Formula; Symmetry; Theory; Magnetic moment [μB per formula unit]
cesium cadmium aluminum selenide (CsCdAlSe3); C2; r²SCAN; 0.00